Simulation summary

r2SCAN meta-GGA gives HfNbGe in I4/mmm an unscreened intraband plasma energy of 4.50 eV, a minimum unscreened ħω_p over polarizations of 3.93 eV, a lowest plasmon frequency of 19.58 eV, a total solar absorptance of an opaque surface of 43 %, a visible light transmittance of a 10 nm film of 19 % and a bandwidth of hyperbolic dispersion of 0.00 eV. r2SCAN meta-GGA gives BaAl2 in Fd-3m an unscreened intraband plasma energy of 4.88 eV, a lowest plasmon frequency of 11.13 eV, a Q$_{LSP}$ (−ε′/ε″) at 633 nm of 0.46, a total solar absorptance of an opaque surface of 36 %, a visible light transmittance of a 10 nm film of 24 % and a mean imaginary part of the interband dielectric function from 800 to 2500 nm of 36. r2SCAN meta-GGA gives Mg1 Pd5 Sc4 in P4/mmm, no. 123 an unscreened intraband plasma energy of 5.71 eV, a minimum unscreened ħω_p over polarizations of 5.19 eV, a lowest plasmon frequency of 10.77 eV, a Q$_{LSP}$ (−ε′/ε″) at 633 nm of 1.0, a total solar absorptance of an opaque surface of 35 % and a visible light transmittance of a 10 nm film of 53 %. r2SCAN meta-GGA gives Ga2 Mg1 Pt2 Sr1 in P-3m1, no. 164 an unscreened intraband plasma energy of 5.98 eV, a minimum unscreened ħω_p over polarizations of 2.87 eV, a lowest plasmon frequency of 13.53 eV, a Q$_{LSP}$ (−ε′/ε″) at 633 nm of 0.24 and a total solar absorptance of an opaque surface of 36 %. r2SCAN meta-GGA gives Au1 O6 Pd3 in Cmmm, no. 65 an unscreened intraband plasma energy of 2.19 eV, a minimum unscreened ħω_p over polarizations of 1.96 eV, a lowest plasmon frequency of 8.62 eV, a total solar absorptance of an opaque surface of 55 %, a visible light transmittance of a 10 nm film of 32 % and a bandwidth of hyperbolic dispersion of 0.04 eV. r2SCAN meta-GGA gives Ru4 Si3 Zn1 in P4/mmm, no. 123 an unscreened intraband plasma energy of 6.27 eV, a minimum unscreened ħω_p over polarizations of 6.13 eV, a lowest plasmon frequency of 1.67 eV, an energy width of the transparent range above the plasmon of 0.00 eV, a total solar absorptance of an opaque surface of 44 % and a visible light transmittance of a 10 nm film of 41 %. r2SCAN meta-GGA predicts that MoNi2Au in P4/mmm has an unscreened intraband plasma energy of 5.95 eV, a minimum unscreened ħω_p over polarizations of 5.28 eV, a lowest plasmon frequency of 11.06 eV, a Q$_{LSP}$ (−ε′/ε″) at 633 nm of 0.08, a total solar absorptance of an opaque surface of 33 % and a visible light transmittance of a 10 nm film of 15 %. r2SCAN meta-GGA gives Ir1 Mn1 Rh4 in Cmmm, no. 65 an unscreened intraband plasma energy of 5.67 eV, a minimum unscreened ħω_p over polarizations of 4.63 eV, a lowest plasmon frequency of 9.12 eV, a Q$_{LSP}$ (−ε′/ε″) at 633 nm of 0.57, a total solar absorptance of an opaque surface of 24 % and a visible light transmittance of a 10 nm film of 10 %.